Within PET-OMAD-S (machine-learned potential), YTi2Ge4 (Immm) is found to have a volume of the unit cell (14 atoms) of 249.7 Å³ and a volume per atom of 17.84 Å³.

LaSb3O9 (C2221) was studied in PBEsol, where its volume of the unit cell equals 913.2 Å³, its number of atoms in the cell equals 52 and its volume per atom equals 17.56 Å³.

Within r2SCAN+rVV10, CsRuH2Cl8 (C2/m) is found to have a volume of the unit cell of 618.7 Å³ and a number of atoms in the cell of 24.

Within r2SCAN, YPd2 (I4/mmm) is found to have a volume of the unit cell of 233.2 Å³ and a number of formula units Z of 4.

Within r2SCAN+rVV10, RbInAl2Cl8 (R-3) is found to have a volume of the unit cell (hexagonal axes) of 1038 Å³ and a number of formula units Z of 3.

Within SCAN+rVV10, CoNi2Si4 (R-3m) is found to have a volume of the unit cell (hexagonal axes) of 262.0 Å³, a number of atoms in the cell of 21 and a volume per atom of 12.48 Å³.

sodium (Na) (Im-3m) was studied in r2SCAN, where its volume of the unit cell equals 77.33 Å³, its number of atoms in the cell equals 2 and its volume per atom equals 38.66 Å³.

Within HISS, La2InTe (P4/mmm) is found to have a volume of the unit cell of 139.2 Å³ and a number of formula units Z of 1.

Within SevenNet-0 (machine-learned potential), TiMoZn4 (F-43m) is found to have a volume of the unit cell (24 atoms) of 346.0 Å³.

MnCoB3 (Cmcm) was studied in r2SCAN, where its volume of the unit cell equals 154.2 Å³, its number of formula units Z equals 4 and its volume per atom equals 7.710 Å³.

Y5Ru2Au (I4/mcm) was studied in r2SCAN, where its volume of the unit cell (Z = 4) equals 776.0 Å³.

Within MACE-MPA-0 (machine-learned potential), Cd2ZrTiO6 (P4/mmm) is found to have a volume of the unit cell of 131.5 Å³ and a number of atoms in the cell of 10.

InGa2As2Sb (Imm2) was studied in PBE, where its volume of the unit cell (12 atoms) equals 335.0 Å³.

Within r2SCAN, La4N2O3 (C2/m) is found to have a volume of the unit cell of 348.3 Å³ and a number of formula units Z of 2.

WRe3Al4 (P4mm) was studied in r2SCAN, where its volume of the unit cell equals 115.0 Å³ and its number of atoms in the cell equals 8.

Within r2SCAN, Cr2W10N13 (P4/mbm) is found to have a volume of the unit cell of 550.5 Å³ and a number of atoms in the cell of 50.

Within LDA, Sc3Pt2Mg (P4/mmm) is found to have a volume of the unit cell (Z = 1) of 109.2 Å³.

PbPtTe (P213) was studied in r2SCAN, where its volume of the unit cell equals 296.9 Å³ and its number of formula units Z equals 4.

Within PBEsol, LaNb2Al4 (I4/mmm) is found to have a volume of the unit cell (14 atoms) of 264.5 Å³.

K2IrH5 (Fmm2) was studied in r2SCAN, where its volume of the unit cell (Z = 4) equals 545.9 Å³.

Within PET-MAD-S 1.6 (machine-learned potential), Ag5In (R32) is found to have a volume of the unit cell (hexagonal axes) of 325.1 Å³, a number of atoms in the cell of 18 and a volume per atom of 18.06 Å³.

Within Stillinger-Weber (force field), Zn6Se5Te (R3) is found to have a volume of the unit cell (hexagonal axes, Z = 3) of 857.3 Å³.

Within r2SCAN, copper germanide (Cu3Ge) (I4/mmm) is found to have a volume of the unit cell of 98.96 Å³, a number of formula units Z of 2 and a volume per atom of 12.37 Å³.

Within r2SCAN, Ac2Ni2Ga (Immm) is found to have a volume of the unit cell (10 atoms) of 228.3 Å³.